Calculated properties

PBE run on rhombohedral CaBaS₂ (#166) finished: ΔEf = -2.07 eV per atom